compound  space group  case  method  strain normal to the (0001) plane [%]
GaAl₂PSb₂  P3m1  (0001)-plane biaxial strain: +3.6%  r2SCAN  -1.734
Zn₃S₂Se  R3m  (0001)-plane biaxial strain: +1.5%  r2SCAN  -0.871
chromous sulfide  P6₃/mmc  (0001)-plane biaxial strain: +1.2%  PBEsol  -0.901
In₂AlN₃ (indium aluminum nitride)  P-3m1  (0001)-plane biaxial strain: +0.8%  r2SCAN  -0.340